Compound & Space group & Case & Theory & Electronic heat capacity coefficient γ [mJ/(mol K²)] \\
\hline
HfTaMn$_{2}$ & Fm$\bar{3}$m & - & PBEsol+DMFT & 11.516 \\
RuAl$_{8}$ & I4/mmm & (1 1 0) facet, 11.9 Å thick film & PBEsol+DMFT & 11.646 \\